Calculated properties

InNbO4 (010)/BaS (100) stack
functional: r²SCAN+rVV10
work of separation per unit area: 0.761 J/m2
minimum distance across the interface d_min: 2.53 Å
interface dipole Δ: 0.875 eV

SrCl2 (111)/Ba5Nb4O15 (0001) stack
functional: r²SCAN+rVV10
work of separation per unit area: 0.232 J/m2
minimum distance across the interface d_min: 3.26 Å
interface dipole Δ: 0.282 eV

rhombohedral Al2O3 (0001)/hexagonal CdS (0001)A stack
functional: r²SCAN+rVV10
work of separation per unit area: 1.20 J/m2
minimum distance across the interface d_min: 2.32 Å
interface dipole Δ: 0.155 eV

Fm-3m LaSe(100) on I-4 ZnIn2Te4(100)
functional: r²SCAN+rVV10
remark: this method failed a lab check: work of separation
work of separation per unit area: 0.943 J/m2

hexagonal GaN (10-10)/RuAs2 (010) stack
functional: r²SCAN+rVV10
work of separation per unit area: 1.67 J/m2
minimum distance across the interface d_min: 1.85 Å
interface dipole Δ: -0.0715 eV

P-3m1 PdTe2(0001) on Fm-3m Cu(111), fit 2
functional: r²SCAN+rVV10
work of separation per unit area: 1.69 J/m2
minimum distance across the interface d_min: 2.49 Å
ΔΦ (PdTe2 relative to Cu): -0.0665 eV

Sb2Te (0001)/TiGe2 (010) stack
functional: r²SCAN+rVV10
work of separation per unit area: 0.778 J/m2
minimum distance across the interface d_min: 2.78 Å
ΔΦ (Sb2Te relative to TiGe2): -0.146 eV

GeSe (100)/TiO2 (100) (P42/mnm) stack
functional: r²SCAN+rVV10
work of separation per unit area: 0.272 J/m2
minimum distance across the interface d_min: 2.83 Å
interface dipole Δ: -0.386 eV